* BaLa2Ni [R3m]: r²SCAN absorption of a small sphere in water (400 to 700 nm) 25 μm²/μm³, absorption of a small sphere in water (700 to 1350 nm) 6.3 μm²/μm³
* PbBi6Te10 [R-3m]: r2SCAN+rVV10 theoretical least direct gap 0.68 eV, theoretical band gap with spin-orbit coupling 0.09 eV
* Y2CoCrO6 [P21/c]: r2SCAN+U hole mass (along b) 3.6 m_e, hole mass (at 14° from the normal to the ab plane) 3.7 m_e, hole mass (at 14° from a) 4.0 m_e
* CaSiO3 [Imma]: r²SCAN strongest infrared line 416 cm-1, strongest infrared line's intensity 1045 km/mol, total infrared intensity 5138 km/mol, highest polar longitudinal frequency 895 cm-1
* Y2OSe2 [Pnma]: r2SCAN shifted to the HSE06 gap theoretical onset above band gap 0.43 eV, onset of direct absorption at 10 per μm 3.41 eV, direct absorption at 589 nm 0.00 per μm, efficiency of an ideal solar cell 0.5 μm thick by direct absorption 3.3 %
* Au2MnAl [Fm-3m]: r²SCAN energy of formation -0.37 eV per atom
* body-centered cubic Ta: r²SCAN energy of formation 0.00 eV per atom
* SrAg2GaGe [Imm2]: r²SCAN absorption of a small sphere in water (400 to 700 nm) 14 μm²/μm³, absorption of a small sphere in water (700 to 1350 nm) 6.6 μm²/μm³
* CoSi2(110)/CaHI(001) interface: r2SCAN+rVV10 with HSE06 band edges (remark: this method failed a lab check: a barrier's change between two metals on one substrate) electron barrier 1.91 eV, hole barrier 2.01 eV
* CaSnAs2O8 [C2/m], lattice parameters set to CaSnP2O8 values: MACE-MPA-0 (machine-learned potential) lowest optical phonon at the zone centre (negative if imaginary) -60.47 cm⁻¹
* CaZn7O8 [P3m1]: r2SCAN + spin-orbit coupling valence spin splitting 0.00 meV, conduction spin splitting 0.00 meV
* AgNiInF6 [P-31c]: r2SCAN+U electrons per atom (filled shells, In 5p) 0.5, band centre from the valence band top (filled shells, In 5p) -5.18 eV, electrons per atom (filled shells, F 2p) 5.6, band centre from the valence band top (filled shells, F 2p) -4.27 eV
* Ca2N2F [C2/c], electrons: r2SCAN + spin-orbit coupling (remark: The undoped crystal's own electrons and holes change the coefficient by 10 μV/K or more up to 10²¹ per cm³ at 300 K, up to 10²¹ at 600 K and up to 10²¹ at 900 K, and the second set's often at heavier doping and lower temperature too. Those values, of which some even have their sign reversed, hang on the overlap, and on giving electrons and holes the same relaxation time. r2SCAN can close a real gap. HSE06 gives these bands no gap) highest power factor over relaxation time (300 K) 0.0050 ×10¹⁰ W/(m K² s), highest power factor over relaxation time (600 K) 0.046 ×10¹⁰ W/(m K² s), highest power factor over relaxation time (900 K) 0.10 ×10¹⁰ W/(m K² s)
* Tm5S7 [C2/m]: r²SCAN energy of formation -2.38 eV per atom
* AgCuAl2S4 [I-42m]: PBEsol (remark: doubtful) mean electronic relative permittivity 6.569, long-wavelength refractive index (mean over directions) 2.563
* AgRhF6 [P21/c]: r²SCAN mean Bader basin volume (Ag) 16.0 Å³, mean Bader basin volume (Rh) 10.3 Å³, mean Bader basin volume (F) 14.0 Å³